DFT results

Crystal, Symmetry, System, Theory, Remark, Result
TaRuAs, F-43m, hole carriers, HSE06 + SOC, -, thermopower S with 1e+18 carriers/cm³ at 900 K 746 μV/K; thermopower S with 1e+19 carriers/cm³ at 900 K 555 μV/K; thermopower S with 1e+20 carriers/cm³ at 900 K 359 μV/K; thermopower S with 1e+21 carriers/cm³ at 900 K 178 μV/K
Ba2AgAu3Zn4, P-4m2, -, r²SCAN, -, mean Bader atomic volume of barium 26.1 Å³; mean Bader atomic volume of silver 23.1 Å³; mean Bader atomic volume of gold 28.4 Å³; mean Bader atomic volume of zinc 16.7 Å³
magnesium molybdate, Cmcm, -, r²SCAN, -, E(VB) − E(VB−1) 0.32 eV
ScHf3, Imm2, -, r²SCAN, -, minimum scandium–hafnium bond distance d_min 3.12 angstrom; nearest-neighbour spacing d(Hf–Hf) 3.13 angstrom
GaAlO3, R3c, -, r²SCAN, -, ΔH_f -2.68 eV/atom
Nb6WIn, Pm-3, -, r²SCAN, -, volume-normalized absorption cross section of a small nanosphere in water (400–700 nm) 12 μm²/μm³; volume-normalized absorption cross section of a small nanosphere in water (700–1350 nm) 3.0 μm²/μm³
Na2Ag2US4, C2/m, -, r²SCAN, -, magnitude of the spin contribution to the uranium magnetic moment in the presence of SOC 1.79 μ_B; net spin magnetic moment including spin–orbit interaction 1.88 μB per formula unit
ScHfTi, Cmcm, -, r²SCAN, -, "ε″ (interband, 3 eV) 15; ε″ (interband, 5 eV) 7.0"
NiCoSe4, P2/m, -, r2SCAN+DMFT at 600 K with a fixed double counting, -, "percentage of magnetic-ion-derived states at the poorer edge of the DMFT gap E_g, reported as 0 if E_g is zero or set by a wide band 0.00 %"
Nb(110) grown on LiTaO3(11-20), -, -, r2SCAN+rVV10, -, minimum distance across the interface d_min 2.08 angstrom; dipole-induced potential shift at the interface 0.570 eV
Ag2MgGeTe4, I-42m, -, r2SCAN+rVV10, -, bulk modulus B_0 45 GPa
CuAuTe2, C2/m, -, r2SCAN+rVV10, -, DOS at E_F 0.28 per eV per atom
Sr6As3P, P21/c, -, r2SCAN+rVV10, -, volume per atom 34.2 A^3/atom
SnW3O9, P6/mmm, -, r²SCAN, -, "minimum plasma frequency over polarization directions 2.87 eV; principal plasma energy ratio ħω_p,mid/ħω_p,max 0.46; α_sol (flat surface) 54 %; plasmonic quality factor −ε_1/ε_2 at 555 nm 0.00; optical reflectivity at a wavelength of 555 nm 38 %"
In2NP, P3m1, +1.5% (0001) biaxial strain, SevenNet-0+D3(BJ) (machine-learned potential), without LO-TO splitting, highest-frequency Γ mode without LO–TO splitting 472 1/cm
AgIn5S8, F-43m, T = 300 K, r²SCAN, -, 3rd-order/2nd-order force ratio in percent for thermal displacements with classical statistics 20; percentage contribution of four-phonon processes to the scattering of heat-carrying phonons 11; percentage of κ_lat carried by phonon coherences 11